Calculated properties

BaS3 [Aea2] by r²SCAN+rVV10 => bulk modulus K 32 GPa
Li6Nb2O7 [P-1, triclinic] by r²SCAN + SOC (remark: The undoped crystal's own electrons and holes change the coefficient by 10 μV/K or more up to 10¹⁹ per cm³ at 600 K and up to 10²⁰ at 900 K, and the second set's often at heavier doping and lower temperature too. Those values hang on the gap, and on giving electrons and holes the same relaxation time. r2SCAN usually makes a gap too narrow. HSE06 gives these bands a gap of 1.28 eV) => intrinsic conductivity per unit relaxation time (σ/τ) at T = 300 K 0.00094 ×10¹⁸ per Ω m s, intrinsic conductivity per unit relaxation time (σ/τ) at T = 600 K 0.16 ×10¹⁸ per Ω m s, intrinsic conductivity per unit relaxation time (σ/τ) at T = 900 K 1.0 ×10¹⁸ per Ω m s
Ag5In6 [C2/m, monoclinic] by DFT-r2SCAN => interband ε_2 at 0.5 eV 168, interband ε_2 at 0.75 eV 100, interband ε_2 at 1 eV 62, interband ε_2 at 1.25 eV 38, interband ε_2 at 1.5 eV 24, interband ε_2 at 2 eV 12
alpha-BaZr(PO4)2 by r²SCAN shifted to the HSE06 gap => long-wavelength refractive index 1.68, high-frequency dielectric constant 2.81, 589 nm refractive index 1.69, static electronic birefringence 0.042, birefringence at 589 nm 0.045, Abbe's number 54
Ca2Tc6Zn7 [P31m], spin-orbit: if heavy by linear response in r²SCAN => dimensionless e-ph coupling constant 0.41
NaAgBe2Cl6 [C2/c, monoclinic] by DFT-HSE06 => calculated energy band gap 5.21 eV
Pd2RhSe2 [Ibam, orthorhombic] by DFT-r2SCAN => R at λ = 450 nm 54 %, R at λ = 550 nm 57 %, R at λ = 633 nm 57 %, R at λ = 650 nm 57 %
MgZrZnIn [Pmmm] by DFT-r2SCAN => ρλ along the worst axis 18.7 ×10⁻¹⁶ Ω m²
Li2CaMgBr4Cl2 [P1, triclinic], +1% axial strain in the [010] direction by PET-MAD-S 1.6+D3(BJ) (machine-learned potential) => volume per atom 24.2 Å^3/atom
HfNiGa2 [I4mm, tetragonal] by DFT-r2SCAN => bulk modulus K 150 GPa
RbPtNp2S4 [Cmcm, orthorhombic] by DFT-r2SCAN => Drude plasma energy ħΩ_p 1.17 eV, rms Fermi velocity ⟨v_F²⟩^(1/2) 2.00 ×10⁵ m/s, resistivity–mean free path product (ρλ) 78.5 ×10⁻¹⁶ Ω m², ω_p,min 0.23 eV, maximum Drude plasma frequency 1.65 eV, resistivity–mean free path product along the best axis 44.7 ×10⁻¹⁶ Ω m²
hexagonal diamond Si [P6_3/mmc, hexagonal], Si vacancy by r²SCAN with HSE06 band edges (remark: In silicon so small a cell misses the pairing of the vacancy's bonds, so +1 comes out stable, which it isn't, and in r2SCAN the levels were 0.4 eV off) => (0/−) CTL above the VBM 0.47 eV, (0/−) CTL below the CBM 0.50 eV, (−/2−) CTL above the VBM 0.78 eV, (−/2−) CTL below the CBM 0.20 eV
CoNi2In [P4/mmm, tetragonal] by PBEsol+DMFT => largest long-lived d-shell local moment in the paramagnetic state 1.626 μ_B, maximum equal-time d-shell moment 1.853 μ_B
MgPtAg [C2/m] by DFT-r2SCAN => C_abs/V of a small sphere in water (400–700 nm) 24 μm²/μm³, C_abs/V of a small sphere in water (700–1350 nm) 4.5 μm²/μm³
La2PdS3 [C2/c] by r²SCAN+rVV10 (remark: elastically unstable) => single-crystal elastic constant C44 22.4 GPa, single-crystal elastic constant C55 33.3 GPa, single-crystal elastic constant C66 1.8 GPa, single-crystal elastic constant C15 20.4 GPa, single-crystal elastic constant C25 8.0 GPa, single-crystal elastic constant C35 -3.7 GPa
TaIr3–GaSb(100) interface by r²SCAN with HSE06 band edges (remark: this method failed its lab check) => n-type Schottky barrier height 0.56 eV, p-type Schottky barrier height -0.02 eV